First-principles data

1. scheelite-type sodium perrhenate: PBE unit cell volume 359.8 Å³, number of atoms in the cell 24
2. AlB2-type tantalum diboride (P6/mmm, hexagonal): PBEsol unit cell volume 27.09 Å³, number of atoms in the cell 3, volume per atom 9.029 Å³
3. CsRbLi4As2 (Pmm2): rVV10+SOC cell volume (8 atoms) 209.3 Å³
4. ZrTiTa2Si2 (I4mm, tetragonal): PET-OMAD-S (machine-learned potential) volume of the unit cell 204.7 Å³, number of formula units Z 2, volume per atom 17.06 Å³
5. LuGaSn2 (P4/nmm, tetragonal): PET-OMAD-S (machine-learned potential) unit cell volume 179.5 Å³, number of formula units Z 2
6. Ba2GaO3Br (P4/nmm, tetragonal): MACE-MPA-0+D3(BJ) (machine-learned potential) unit cell volume 264.7 Å³, number of atoms in the cell 14, volume per atom 18.91 Å³
7. RhB (P63/mmc): r2SCAN unit cell volume 40.40 Å³, number of formula units Z 2
8. BaMn2P2 (P-3m1, trigonal): LDA volume of the conventional unit cell (5 atoms) 89.74 Å³